DFT results

monoclinic RbV$_{2}$SbO$_{8}$ in C2/m, no. 12 by DFT (r2SCAN) => electron density-of-states effective mass 8.8 m0, CB effective density of states at 300 K 6.6e+20 per cm³, energy difference between the first and second conduction bands 0.61 eV, hole mass 3.8 m0, hole DOS effective mass 6.4 m0, N$_{v}$ at 300 K 4.1e+20 per cm³
hexagonal PbAt$_{2}$ in P6$_{3}$mc, no. 186 by LDA+SOC => hole conductivity effective mass (directional harmonic mean) 0.142 m0
monoclinic Tl$_{3}$BS$_{3}$ in P2$_{1}$/m, no. 11, point defect $\mathrm{Tl_{S}}$, 2e site (0.33, 0.25, 0.57) by hybrid DFT (HSE06) (remark: further charges may be stable) => charge-state transition level (+3/+1) referenced to the VBM 1.09 eV, charge-state transition level (+3/+1) under the CBM 0.67 eV, charge-state transition level (+1/−1) referenced to the VBM 1.58 eV, charge-state transition level (+1/−1) under the CBM 0.18 eV
rhombohedral V$_{3}$Cr$_{3}$Ga$_{2}$ in R32, no. 155 by DFT (r2SCAN) => closest V–Cr contact distance 2.41 Å, closest Cr–Ga contact distance 2.65 Å